First-principles data

Task: estimate the revTPSS result for Au7Hg (I4/mmm, tetragonal).
Answer: average volume per atom 17.4 A^3/atom

Q: What does DFT (r2SCAN) give for Sr2LaF8 (Immm, orthorhombic)?
A: The E_hull is 57 meV/atom, the cohesive energy is 5.22 eV atom⁻¹ and the density is 5.06 g/cm3.